DFT results

Zn2HgS3 (R3m) by PET-OMat-S+D3(BJ) (machine-learned potential) -> lowest optical phonon at the zone centre (negative if imaginary) 35.03 cm⁻¹, mean lattice thermal conductivity at 300 K 2.330 W/(m K), lattice thermal conductivity across the c axis at 300 K 2.897 W/(m K), lattice thermal conductivity along the c axis at 300 K 1.195 W/(m K), mean lattice thermal conductivity at 300 K with a single isotope of each element 2.401 W/(m K)
SrZnO2 (Pnma), at 8 GPa by GGA-PBEsol -> lowest optical phonon at the zone centre (negative if imaginary) 40.21 cm⁻¹
In4NSb3 (P3m1) by SG4 -> density of states within about 0.2 eV of the Fermi level 0.222 states/eV per atom
barium americate (Imma) by r2SCAN shifted to the HSE06 gap -> refractive index at 589 nm (along a) 2.87, refractive index at 589 nm (along b) 2.43, refractive index at 589 nm (along c) 2.91
ordered In4.5Ga0.5Bi (P4/mmm) by r²SCAN -> absorption of a small sphere in water (400 to 700 nm) 6.0 μm²/μm³, absorption of a small sphere in water (700 to 1350 nm) 1.3 μm²/μm³
ZnSnAs2(110)/CdSnP2(110) heterointerface by r2SCAN+rVV10 (remark: not checked against measurements) -> valence offset (film less substrate) 0.40 eV, conduction offset (film less substrate) -0.16 eV
SrYAuSe2S (Cmcm) by r²SCAN -> field gradient Vzz (Se) 18.4 ×10²¹ V/m², field gradient's asymmetry (Se) 0.04, field gradient Vzz (S) -6.10 ×10²¹ V/m², field gradient's asymmetry (S) 0.72, quadrupole coupling size (S) 10.2 MHz, highest NQR line (S) 5.55 MHz
CuNi5Co2 (Immm) by r2SCAN + SOC -> orbital moments (spins along b, Co) 0.075 μB, orbital moments (spins along c, Co) 0.071 μB
Ca2K2Si2O7 (P63/mmc) by r²SCAN -> energy of formation -2.9 eV/atom
non-crystalline GeTe (atomic ratio Ge:Te = 39:61) by r2SCAN+rVV10 (remark: a learned potential made the glass; its conductivities tend to be high) -> Cahill-Pohl minimum thermal conductivity at 300 K 0.28 W/(m K), Cahill-Pohl minimum thermal conductivity at high temperature 0.29 W/(m K), longitudinal speed of sound 2.47 km/s, transverse speed of sound 1.37 km/s
W2As3 (P21/m) by r²SCAN -> states at the Fermi level 0.35 per eV per atom
ordered In0.75Al0.25P (P-43m), silicon substitutional on aluminum (Si_{Al}) by r2SCAN with HSE06 band edges -> transition level above valence band (+1/0) 1.99 eV, transition level below conduction band (+1/0) 0.02 eV
C5H13NO (P21/c) by r2SCAN+rVV10 -> electrons per atom (filled shells, N 2p) 4.1, band centre from the valence band top (filled shells, N 2p) -3.87 eV
HfTi4N4 (C2/m) by Meep, on r2SCAN -> wire-grid extinction ratio at 365 nm 15.1 dB, wire-grid transmittance at 365 nm 59 %
tetragonal yttrium disilicide, tantalum substitutional on yttrium (Ta_{Y}), 5.56% Ta by r²SCAN -> mean distance from the doped site to its 12 nearest neighbours 2.869 Å, change in volume per atom -0.892 %
zirconium nitride iodide (R-3m) by r2SCAN + SOC (remark: The undoped crystal's own electrons and holes change the coefficient by 10 μV/K or more up to 10¹⁸ per cm³ at 600 K and up to 10¹⁹ at 900 K, and the second set's often at heavier doping and lower temperature too. Those values hang on the gap, and on giving electrons and holes the same relaxation time. r2SCAN usually makes a gap too narrow. HSE06 gives these bands a gap of 1.07 eV) -> undoped Seebeck coefficient (a, 300 K) 149 μV/K, undoped Seebeck coefficient (a, 600 K) 38 μV/K, undoped Seebeck coefficient (a, 900 K) 6 μV/K, undoped Seebeck coefficient (c, 300 K) 959 μV/K, undoped Seebeck coefficient (c, 600 K) 496 μV/K, undoped Seebeck coefficient (c, 900 K) 347 μV/K
VW4B3 (Cmcm) by r²SCAN -> volume 11 Å³/atom
SnPdRhLaSb (P4/nmm) by r²SCAN -> field gradient Vzz (La) 2.40 ×10²¹ V/m², field gradient's asymmetry (La) 0.00, quadrupole coupling size (La) 12.0 MHz, highest NQR line (La) 2.56 MHz, field gradient Vzz (Rh) -4.62 ×10²¹ V/m², field gradient's asymmetry (Rh) 0.00
NiCa4O6 (R-3c) by r2SCAN+U -> electrons per atom (filled shells, Ni 3d) 8.0, band centre from the valence band top (filled shells, Ni 3d) -3.49 eV, electrons per atom (filled shells, O 2p) 5.2, band centre from the valence band top (filled shells, O 2p) -1.66 eV
Sn5Pb3Si2 (Imm2) by GGA-PBEsol -> energy of formation 0.2 eV/atom
AuPd2 (I4/mmm) by r²SCAN -> states at the Fermi level 1.20 per eV per atom
Zn3AgSr4 (Pmm2) by r²SCAN -> bulk modulus 27 GPa
InSc2Mg (Fm-3m) by r2SCAN-L -> density of states within about 0.2 eV of the Fermi level 0.817 states/eV per atom, mean Fermi velocity 2.545 10⁵ m/s
Ga2ZrSc (Amm2) by r²SCAN -> bulk modulus 102 GPa